r2SCAN+D3(BJ) gives cubic CS₂ (space group Pa-3, no. 205) (+1.6% biaxial (001) strain at constant perpendicular cell length) an elastic strain energy of 0.338 meV/atom and an average in-plane stress (tensile positive) of 0.226 GPa. r²SCAN gives tetragonal La-Ni-Zn-Ga compound La₂Ni₄ZnGa₃ (space group P-4m2, no. 115) (uniaxial [110] strain of -1.2%) (remark: doubtful) an elastic strain energy of -0.114 meV/atom.